First-principles data

FePd6Zn5 (space group C2/m, #12) by BEEF-vdW (remark: other calculations of this phase find no net moment) => total spin moment 3.37 μB per formula unit
InLu5Pt2 (space group I4/mcm, #140) by r²SCAN => magnetic moment per formula unit 0.36 μB
Ca3Ga3TaSi2O14 (space group P321) by r2SCAN+rVV10 => net moment 0.00 μB/formula unit
Co2KSb2 (space group I4/mmm, #139) by r²SCAN => net magnetic moment 3.6 μB per formula unit
BaCd2Sb2 (space group Pnma) by HSE06+D3 => total magnetic moment 0.00 μB per formula unit
BaBe2(BO3)F3 (space group P6322) by r2SCAN+rVV10 => total magnetic moment per formula unit 0.00 μB
Mg5Tl (space group Cm) by r²SCAN => total magnetic moment 0.00 μB/formula unit
Zr3N (space group P63/mmc) by r²SCAN => total magnetic moment per formula unit 0.00 μB